Simulation summary

Ag2HgSiSe3S in Cm, electrons by HSE06 + SOC => (PF/τ)_max (300 K, abs(S) ≥ 100 μV/K) 1.8 ×10¹⁰ W/(m K² s), (PF/τ)_max (600 K, abs(S) ≥ 100 μV/K) 5.0 ×10¹⁰ W/(m K² s), (PF/τ)_max (900 K, abs(S) ≥ 100 μV/K) 21 ×10¹⁰ W/(m K² s)
BiSnSbO$_6$ in No. 149, Si incorporated on the Sb sublattice by r2SCAN with HSE06 band edges (remark: further charges may be stable) => emission linewidth at 300 K for electron capture by the 0 charge state 0.71 eV
MgVCo$_2$ in No. 123 by r2SCAN + SOC => m$_L$(Co) with spins along the c direction 0.038 μ_B
TlSbF6 in R-3m by r²SCAN => energy above hull (E$_{hull}$) 6 meV atom⁻¹, cohesive energy per atom 3.71 eV/atom, ρ 5.46 g/cc, formation enthalpy with spin-orbit coupling -2.437 eV/atom
LiScP$_2$O$_7$ in No. 4 by r²SCAN => elastic stiffness C44 55.6 GPa, elastic stiffness C55 36.8 GPa, elastic stiffness C66 62.6 GPa, elastic stiffness C15 -26.7 GPa, elastic stiffness C25 -25.0 GPa, elastic stiffness C35 -22.9 GPa
SrHfWO$_6$ in No. 163, temp. 600 K by r²SCAN => lattice thermal conductivity (κ$_l$) along [100] 2.4 W/m-K, lattice thermal conductivity along the b axis 2.4 W/m-K, lattice thermal conductivity κ$_l$ in the c direction 1.4 W/m-K
Zn2VO3(PO4) in Cm by r²SCAN => electron effective mass m$_e$* along the b direction 5.3 m₀, electron effective mass at 22° from c* 6.0 m₀, electron effective mass along an axis tilted 10 degrees from [10$\bar{1}$] 9.6 m₀
YPt$_2$In$_2$ in No. 164 by r²SCAN => average volume of yttrium atoms by Bader partitioning 14.9 Å^3, average volume of platinum atoms by Bader partitioning 26.3 Å^3, average volume of indium atoms by Bader partitioning 20.5 Å^3
Mg$_3$BN$_3$ in No. 176, under 3 GPa pressure by HSE => computed E$_g$ 3.35 eV
CrTiVTe$_4$ in No. 8, temperature: 300 by HSE => τ$_{4ph}$⁻¹/τ$_{tot}$⁻¹ for heat-carrying phonons at T = 300 K (HSE06, Boltzmann equation) 14.3 %, phonon mean free path at 50% cumulative lattice thermal conductivity at 300 K (BTE, HSE06) 16.4 nm
Co$_3$NiAlSi$_3$ in No. 146 by r²SCAN => bulk modulus 221 GPa
TiVN$_2$ in No. 166, double counting: following, kelvin: 600 by PBEsol+DMFT at 600 K, paramagnetic => band gap of the paramagnetic state from DMFT 0.0 eV
NdCuW$_2$O$_8$ in No. 2 by HSE (remark: 4f levels left out) => computed direct band gap 2.72 eV, computed band gap in the presence of spin-orbit coupling 2.48 eV, computed smallest direct gap including spin–orbit coupling (SOC) 2.67 eV
Tc$_2$O$_2$F$_3$ in No. 15 by r²SCAN => average on-site plus induced spin moment μ$_s$ per Tc 1.3 μ_B
HfP$_2$O$_6$F$_2$ in No. 164 by r2SCAN+rVV10 => average partial charge on hafnium by Bader partitioning 2.89 e, average partial charge on phosphorus by Bader partitioning 3.94 e, average partial charge on oxygen by Bader partitioning -1.52 e, average partial charge on fluorine by Bader partitioning -0.83 e
Cs$_3$AcTh$_2$Te$_6$ in No. 12 by r2SCAN+rVV10 => Ac 6d PDOS at E$_F$ (states/eV/Ac atom) 1.32, Ac 5f PDOS at E$_F$ (states/eV/Ac atom) 0.069, Th 6d PDOS at E$_F$ (states/eV/Th atom) 1.54, Th 5f PDOS at E$_F$ (states/eV/Th atom) 0.50, Te 5s PDOS at E$_F$ (states/eV/Te atom) 0.004, Te 5p PDOS at E$_F$ (states/eV/Te atom) 0.092
Y$_4$Rh$_5$In in No. 123 by r²SCAN => average interband dielectric loss factor ε″ over the 800–2500 nm band 33
Ge$_7$Si$_9$ in No. 6, As incorporated on the Ge sublattice, 1b site (0.38, 0.5, 1.0), under growth conditions most favorable to the defect by r2SCAN with HSE06 band edges (remark: further charges may be stable) => formation energy (E$_F$ = E$_g$/2) 0.53 eV
CrCl$_2$ in No. 58, temp. 300 K by r2SCAN+U => lattice thermal conductivity κ$_L$ of an individual 100 nm crystallite along the a axis 0.59 W/m-K, b-axis lattice thermal conductivity of a single 100 nm grain 0.63 W/m-K, lattice contribution to the thermal conductivity along c within one grain of size 100 nm 4.5 W/m-K
alpha-As$_2$Te$_3$ in No. 12, under biaxial strain of -1% in the (001) plane by HSE06+D3 => unit-cell parameter a 14.32 Å, b lattice parameter 3.952 Å, unit cell dimension c 9.987 Å, ρ 6.285 g/cc, average nearest-neighbor distance 2.679 Å, smallest first-neighbour distance of tellurium 2.627 Å [measured: As2Te3 (C2/m): a = 14.4 Å (300 K, on the paper's own axes); unstrained As2Te3 (monoclinic, C2/m): density 6.25 g/cm³]
C20H8I2Mn2O8S2 in P-1 by r2SCAN+rVV10 => ρ 2.353 g/cc, average nearest-neighbor distance 1.250 Å, unit-cell parameter a 8.261 Å, b lattice parameter 8.844 Å, unit cell dimension c 9.409 Å, mean radius of the first coordination shell around the iodine site 2.099 Å
orthorhombic Ca$_2$Ge by RPBE => E$_{form}$ -0.58 eV/atom
LaSc$_2$Al$_3$ in No. 123 by r²SCAN => elastic stiffness C11 82.9 GPa, elastic stiffness C12 59.7 GPa, elastic stiffness C13 57.4 GPa, elastic stiffness C33 101 GPa, elastic stiffness C44 72.1 GPa, elastic stiffness C66 78.9 GPa
Y3SeO7 in C2221 by r²SCAN => Y 4d PDOS at E$_F$ (states/eV/Y atom) 0.035, Se 4p PDOS at E$_F$ (states/eV/Se atom) 0.066, O 2p PDOS at E$_F$ (states/eV/O atom) 0.15
Ti$_2$NbAu in No. 123 by r²SCAN => abs(C$_Q$) for Nb 64.3 MHz, frequency of the uppermost Nb NQR line 10.7 MHz
Ni6Ir in Cmcm by r²SCAN => volume 11.2 A^3/atom
FeTh$_2$S$_5$ in No. 15 by r²SCAN => Fe–S nearest-neighbor distance 2.50 Å, Th–S nearest-neighbor distance 2.77 Å
chalcopyrite ZnSiN$_2$ by PET-MAD-S 1.6 (machine-learned potential) (remark: without LO-TO splitting) => highest phonon wavenumber at q = 0 (without LO–TO splitting) 877 cm⁻¹
AlB2-type HfB$_2$ in No. 191, +2% [1$\bar{1}$00] uniaxial strain by GGA-PBEsol => density of states within about 0.2 eV of the Fermi energy 0.108 states/eV per atom, ΔE vs. the undeformed cell 6.515 meV atom⁻¹, uniaxial normal stress (compression negative) 10.92 GPa
Ba2Ti3V2O9 in Amm2 by r2SCAN+U => volume 12.1 A^3/atom
SiC in No. 115 by SCAN+rVV10 => computed E$_g$ 0.00 eV [measured: SiC (6H, P63mc): band gap 3.03 eV (0 K, indirect)]
Mg$_2$Rh$_5$AgB$_2$ in No. 127 by r²SCAN => interband part of Im ε(ω) at a photon energy of 3 eV 11, interband part of Im ε(ω) at a photon energy of 5 eV 6.9